First-principles data

Compound, Symmetry, Method, Result
AlAs3In3N, P3m1, DFT (r2SCAN), cell volume 188.6 Å³; number of formula units Z 1
Ca2H4Pt, I4/mmm, B3PW91, unit cell volume 173.7 Å³; number of atoms in the cell 14